Computed values

According to DFT-LDA, Pt$_3$PdIn$_2$ [P4/mmm] has a unit cell volume (Z = 1) of 97.06 Å³.
According to r2SCAN meta-GGA, Mn$_3$FeCo$_4$ [P4/mmm] has a unit cell volume (8 atoms) of 91.84 Å³.
At the DFT-LDA level, AlNbO$_4$ [Cmmm] shows a unit cell volume (12 atoms) of 121.0 Å³ and a volume per atom of 10.09 Å³.
At the PET-OMAD-S (machine-learned potential) level, hexagonal diamond Si shows a unit cell volume (4 atoms) of 80.13 Å³ and a volume per atom of 20.03 Å³.
According to DFT-LDA, HfZrVSe$_6$ [R3] has a unit cell volume (hexagonal axes, Z = 3) of 580.8 Å³.
At the non-SCC DFTB (tight binding) level, c-BN shows a unit cell volume (Z = 4) of 50.76 Å³.
According to r²SCAN+rVV10, Hg$_2$CdTe$_3$ [Cmc2$_1$] has a unit cell volume of 833.3 Å³ and a number of formula units Z of 4.
According to rigid-ion Morse (force field), SnSi3O8 [C2/m] has a unit cell volume of 220.1 Å³ and a number of formula units Z of 2.